Computed values

At the r2SCAN+rVV10 level, triclinic C$_{6}$H$_{16}$N$_{2}$S$_{4}$W (P-1) shows an electric field gradient V$_{zz}$ at W of 4.35 ×10²¹ V/m² and a η$_{Q}$(W) of 0.51. According to r2SCAN with spin–orbit coupling, free holes in triclinic Mg$_{2}$Nb$_{2}$O$_{7}$ (P-1) has a S at carrier concentration 1e+18 cm⁻³ and T = 300 K of 682 μV K⁻¹, a S at carrier concentration 1e+19 cm⁻³ and T = 300 K of 484 μV K⁻¹, a S at carrier concentration 1e+20 cm⁻³ and T = 300 K of 290 μV K⁻¹ and a S at carrier concentration 1e+21 cm⁻³ and T = 300 K of 130 μV K⁻¹. At the r2SCAN+rVV10 level, orthorhombic Ca$_{2}$GaBi$_{2}$ (Cmc2$_{1}$) shows a (ρλ)_max (worst transport axis) of 877 ×10⁻¹⁶ Ω m². According to r2SCAN+rVV10, monoclinic Rb$_{3}$Sr$_{2}$NpSe$_{6}$ (C2/m) has a splitting between the top valence band and the next same-spin band of 0.11 eV. At the r2SCAN level, monoclinic RbNaLi$_{6}$Si$_{2}$O$_{8}$ (C2/m) shows a distance to the convex hull of 0.0 meV/atom, a cohesive energy of 4.91 eV atom⁻¹ and a calculated density of 2.90 g/cc. According to r2SCAN, MAX-phase Ti$_{2}$GaN has a G-modulus of 121 GPa and a Young's modulus of 294 GPa. At the r2SCAN+rVV10 level, triclinic Bi$_{2}$MgF$_{12}$ (P-1) shows a C45 of -3.4 GPa, a C46 of -2.1 GPa and a C56 of -5.4 GPa. According to r2SCAN, monoclinic Ir$_{2}$Al$_{9}$ (P2$_{1}$/c) has a G-modulus of 81.4 GPa, a Young's modulus of 200 GPa, a Poisson's ratio of 0.23, a calculated density of 5.87 g/cc, a modulus of hydrostatic compression of 122 GPa and a universal anisotropy of 0.20. According to rev-vdW-DF2, trigonal W$_{2}$SSe$_{3}$ (P3m1) has an elastic stiffness constant C$_{33}$ of 50.72 GPa, an elastic stiffness constant C$_{44}$ of 17.53 GPa and a Voigt-Reuss-Hill Poisson ratio ν$_{VRH}$ of 0.201. According to r2SCAN+rVV10, monoclinic C$_{13}$H$_{13}$N$_{3}$O (Pc) has a distance to the convex hull of 159 meV/atom, a cohesive energy of 5.04 eV atom⁻¹ and a calculated density of 1.38 g/cc. According to r2SCAN, rhombohedral HfZrCN (R3m) has a color coordinate L* of 58, an a* of 24, a color parameter b* of 11 and a metric chroma C*$_{ab}$ of 26. According to r2SCAN, Hf3ZrZn4 (P4/mmm) has a Hf 5d PDOS per atom integrated over occupied states of 3.6, an occupied Hf 5d band center relative to the Fermi level of -1.99 eV, a Zr 4d PDOS per atom integrated over occupied states of 3.5, an occupied Zr 4d band center relative to the Fermi level of -1.72 eV, a Zn 3d PDOS per atom integrated over occupied states of 9.9 and an occupied Zn 3d band center relative to the Fermi level of -7.41 eV. According to r2SCAN with the coupling to phonons, Y3Ni2B6 (Immm) (spin-orbit: if heavy) has a Sommerfeld constant from r2SCAN with any spin-orbit coupling correction included of 12.47 mJ/(mol K²). At the PBEsol level, hexagonal BaHOBr (P6$_{3}$mc) shows a volume per atom of 23 Å³ per atom. At the r2SCAN level, hexagonal Ba$_{5}$Ga$_{5}$Pb (P-6m2) shows a DOS at E$_{F}$ with SOC of 0.36 per eV per atom. At the r2SCAN level, the (010) surface of TaNbO2N2 (C2/m) shows a specific surface energy of 1.1 J/m².